Computed values

Crystal  Symmetry  Theory  ρλ figure of merit along the worst transport axis [×10⁻¹⁶ Ω m²]
ScZrCS  P$\bar{6}$m2  DFT (r2SCAN)  79.8
Mg$_4$Ag$_{15}$Sn  P4/mmm  DFT (r2SCAN)  12.3